{"formula": "Mo1 Pt1 Se6 Sn1", "sg": "Cm", "xc": "rev-vdW-DF2", "unit-cell volume [Å³]": 411.6, "number of formula units Z": 2, "volume per atom [Å³]": 22.87}
{"formula": "Ta2NbCN2", "sg": "Pm", "xc": "DFT-PBEsol", "unit cell volume (Z = 1) [Å³]": 68.82}
{"formula": "S6 Se4 Sn4 V1", "sg": "P3m1", "xc": "BEEF-vdW", "unit-cell volume [Å³]": 388.6, "number of atoms in the cell": 15}
{"formula": "Y3Tc3Ga8", "sg": "Immm", "xc": "DFT-r2SCAN", "unit-cell volume [Å³]": 498.1, "number of formula units Z": 2, "volume per atom [Å³]": 17.79}
{"formula": "CoMnSSe", "sg": "R3m", "xc": "DFT-PBEsol", "unit cell volume (hexagonal axes) [Å³]": 348.2, "number of formula units Z": 6, "volume per atom [Å³]": 14.51}
{"formula": "Au1 Br6 Cs2 In1", "sg": "I4/mmm", "xc": "DFT-PBE", "unit cell volume (Z = 2) [Å³]": 759.9}
{"formula": "Ga4AlBN6", "sg": "R3", "xc": "DFT-HSE06", "unit-cell volume (hexagonal axes, Z = 3) [Å³]": 364.8, "volume per atom [Å³]": 10.13}
{"formula": "F1 O4 Sb2 Tl1", "sg": "C2/m", "xc": "SevenNet-0 (machine-learned potential)", "cell volume V (Z = 2) [Å³]": 236.7}